Sc₅ZrCo₆ [Cmmm] by r2SCAN => net magnetic moment 2.05 μB per formula unit
Nb₄Mo₉N₁₄ [P6₃/m] by r2SCAN => net magnetic moment 0.00 μB per formula unit